Calculated properties

r²SCAN run on Pd6AgAu2 in C2/m finished: reflectance at 450 nm = 57 %, reflectance at 550 nm = 63 %, reflectance at 633 nm = 66 %, reflectance at 650 nm = 66 %
r²SCAN run on Ca2PdPt3Sn4 in P-4m2, #115 finished: D(E_F) with spin-orbit interaction = 0.42 per eV per atom